When RhMg<sub>4</sub> (No. 87) is calculated with r2SCAN, the wavelength (dip in reflectance) is 670 nm and the reflectance (dip in reflectance) is 55 %.